Simulation summary

DFT (r2SCAN) predicts that rhombohedral Tl2HfTe3O12 (No. 166) has an electric field gradient Vzz at Tl of -1.03 ×10²¹ V/m², an EFG asymmetry parameter η at the Tl site of 0.00, an electric field gradient Vzz at Hf of -8.87 ×10²¹ V/m², an EFG asymmetry parameter η at the Hf site of 0.00, a modulus of the hafnium nuclear quadrupole coupling e²Qq/h of 723 MHz and a highest Hf NQR frequency of 155 MHz.
DFT (r2SCAN) gives monoclinic Sc3MgN (No. 12) an electric field gradient Vzz at Mg of 0.58 ×10²¹ V/m², an EFG asymmetry parameter η at the Mg site of 0.81, a modulus of the magnesium nuclear quadrupole coupling e²Qq/h of 2.78 MHz, a highest Mg NQR frequency of 0.758 MHz, an electric field gradient Vzz at N of 0.80 ×10²¹ V/m² and an EFG asymmetry parameter η at the N site of 0.23.